Simulation summary

r2SCAN run on Au5Zn8 with 5/16 of the Zn sublattice occupied by Pb (remark: it fails the test of stability) finished: relative formation volume = 4.82 %, ΔH_f = -0.0862 eV/atom, E(compound) − E(competing phases) = 0.0888 eV/atom
r2SCAN run on PdPb2 intermetallic finished: relative formation volume = -8.22 %, ΔH_f = -64.32 kJ/mol, E(compound) − E(competing phases) = -17.79 kJ/mol, E = 54.200 GPa, B_0 = 74.1 GPa, G = 19.7 GPa
r2SCAN run on FeSn2 finished: relative formation volume = -13.20 %, ΔH_f = 17.88 kJ/mol, E(compound) − E(competing phases) = 17.88 kJ/mol
r2SCAN run on NiSn with Co on 1 of 10 Ni sites and Al on 5 of 10 Sn sites (remark: it fails the test of stability) finished: relative formation volume = -6.75 %, ΔH_f = -0.231 eV/atom, E(compound) − E(competing phases) = 0.23 eV/atom
r2SCAN run on NiSn finished: relative formation volume = -10.7 %, ΔH_f = -52.6 kJ/mol, E(compound) − E(competing phases) = -3.6 kJ/mol
r2SCAN run on CuAl with Ni on 3 of 10 Cu sites and Zn on 2 of 10 Al sites finished: relative formation volume = -0.944 %, ΔH_f = -0.329 eV/atom, E(compound) − E(competing phases) = 0.039 eV/atom
r2SCAN run on Pd5Al3-based alloy with site fractions of 6/20 Au on the Pd sublattice and 2/12 Sn on the Al sublattice finished: relative formation volume = -7.04 %, ΔH_f = -0.660 eV/atom, E(compound) − E(competing phases) = 0.036 eV/atom
r2SCAN run on Cu6Sn5 with 4/12 of the Cu sublattice occupied by Zn finished: relative formation volume = -3.02 %, ΔH_f = -0.00698 eV/atom, E(compound) − E(competing phases) = 0.056 eV/atom
r2SCAN run on Cu11Sb3 with Zn on 4 of 22 Cu sites and In on 2 of 6 Sb sites finished: relative formation volume = -9.39 %, ΔH_f = 0.0362 eV/atom, E(compound) − E(competing phases) = 0.1027 eV/atom
r2SCAN run on Ag3Sn with 3/6 of the Sn sublattice occupied by In finished: relative formation volume = -5.69 %, ΔH_f = -0.0346 eV/atom, E(compound) − E(competing phases) = -0.0052 eV/atom
r2SCAN run on Ni2In-based alloy with site fractions of 5/16 Au on the Ni sublattice and 4/8 Al on the In sublattice finished: relative formation volume = -10.2 %, ΔH_f = -0.246 eV/atom, E(compound) − E(competing phases) = 0.11 eV/atom
r2SCAN run on Au4Al with Pt on 3 of 16 Au sites (remark: it fails the test of stability) finished: relative formation volume = -1.75 %, ΔH_f = -0.322 eV/atom, E(compound) − E(competing phases) = 0.063 eV/atom
r2SCAN run on Ni3Al with Cu on 7 of 15 Ni sites and Bi on 2 of 5 Al sites (remark: it fails the test of stability) finished: relative formation volume = -11.7 %, ΔH_f = -0.0691 eV/atom, E(compound) − E(competing phases) = 0.18 eV/atom
r2SCAN run on PtSb intermetallic finished: relative formation volume = -10.9 %, ΔH_f = -82.8 kJ/mol, E(compound) − E(competing phases) = 1.34 kJ/mol, E = 93.8 GPa, B_0 = 137 GPa, G = 34 GPa
r2SCAN run on AgAl with Zn on 2 of 10 Al sites finished: relative formation volume = -0.19 %, ΔH_f = -0.0112 eV/atom, E(compound) − E(competing phases) = 0.0142 eV/atom
r2SCAN run on AgIn2-based alloy with site fractions of 2/8 Au on the Ag sublattice and 2/16 Ga on the In sublattice finished: relative formation volume = -3.85 %, ΔH_f = -0.0629 eV/atom, E(compound) − E(competing phases) = 0.046 eV/atom
r2SCAN run on NiAl intermetallic finished: relative formation volume = -11.20 %, ΔH_f = -130.54 kJ/mol, E(compound) − E(competing phases) = -11.00 kJ/mol, E = 219.400 GPa, B_0 = 176.8 GPa, G = 84.8 GPa
r2SCAN run on Ni3Sn2 with 1/12 of the Ni sublattice occupied by Pt finished: relative formation volume = -13.7 %, ΔH_f = -0.292 eV/atom, E(compound) − E(competing phases) = 0.0072 eV/atom
r2SCAN run on CuSn with Zn on 5 of 10 Sn sites (remark: it fails the test of stability) finished: relative formation volume = -0.860 %, ΔH_f = 0.0428 eV/atom, E(compound) − E(competing phases) = 0.12 eV/atom
r2SCAN run on AuSn2 with Co on 3 of 8 Au sites and Pb on 2 of 16 Sn sites finished: relative formation volume = -2.51 %, ΔH_f = -0.0655 eV/atom, E(compound) − E(competing phases) = 0.0447 eV/atom
r2SCAN run on AuAl with Pt on 1 of 12 Au sites and Zn on 4 of 12 Al sites finished: relative formation volume = 3.06 %, ΔH_f = -0.407 eV/atom, E(compound) − E(competing phases) = 0.0010 eV/atom
r2SCAN run on AuZn3 with 2/24 of the Zn sublattice occupied by Pb (remark: it fails the test of stability) finished: relative formation volume = 0.650 %, ΔH_f = -0.109 eV/atom, E(compound) − E(competing phases) = 0.062 eV/atom
r2SCAN run on Au5Zn8 intermetallic finished: relative formation volume = -0.95 %, ΔH_f = -230.6 kJ/mol, E(compound) − E(competing phases) = 22.4 kJ/mol
r2SCAN run on Cu10Sn3 with 1/6 of the Sn sublattice occupied by In finished: relative formation volume = -8.47 %, ΔH_f = -0.00385 eV/atom, E(compound) − E(competing phases) = 0.021 eV/atom
r2SCAN run on Pd3In intermetallic finished: relative formation volume = -10.07 %, ΔH_f = -197.68 kJ/mol, E(compound) − E(competing phases) = -30.92 kJ/mol
r2SCAN run on PtIn intermetallic finished: relative formation volume = -9.27 %, ΔH_f = -110.2 kJ/mol, E(compound) − E(competing phases) = 4.0 kJ/mol
r2SCAN run on NiIn-based alloy with site fractions of 6/12 Zn on the Ni sublattice and 1/12 Sb on the In sublattice (remark: it fails the test of stability) finished: relative formation volume = -3.81 %, ΔH_f = -0.115 eV/atom, E(compound) − E(competing phases) = 0.077 eV/atom
r2SCAN run on AgIn2 intermetallic finished: relative formation volume = -3.84 %, ΔH_f = -12.63 kJ/mol, E(compound) − E(competing phases) = -4.8 kJ/mol
r2SCAN run on NiSn with 3/10 of the Ni sublattice occupied by Pt finished: relative formation volume = -8.74 %, ΔH_f = -0.3988 eV/atom, E(compound) − E(competing phases) = -0.0070 eV/atom
r2SCAN run on CuSn with 2/10 of the Sn sublattice occupied by Pb finished: relative formation volume = -4.25 %, ΔH_f = -0.00859 eV/atom, E(compound) − E(competing phases) = 0.033 eV/atom
r2SCAN run on Cu6Sn5 with Co on 2 of 12 Cu sites finished: relative formation volume = -7.70 %, ΔH_f = -0.0508 eV/atom, E(compound) − E(competing phases) = -0.0036 eV/atom
r2SCAN run on Ni3Sn4 with 2/12 of the Sn sublattice occupied by Pb (remark: it fails the test of stability) finished: relative formation volume = -12.0 %, ΔH_f = -0.182 eV/atom, E(compound) − E(competing phases) = 0.055 eV/atom